DFT results

Ge1 Rb2 Te4 Zn1 in I-42m, (100)-oriented surface by HSE06, as a correction to r²SCAN+rVV10 → surface ionisation energy by HSE06 5.52 eV, surface electron affinity by HSE06 4.40 eV
beta-Li3VO4, (010)-oriented surface, atoms: as cut by HSE06, as a correction to r²SCAN+rVV10 → surface ionisation energy by HSE06 6.99 eV, surface electron affinity by HSE06 1.25 eV
F6 K1 Os1 in R-3, (11-20)-oriented surface by HSE06, as a correction to r²SCAN+rVV10 → surface ionisation energy by HSE06 9.17 eV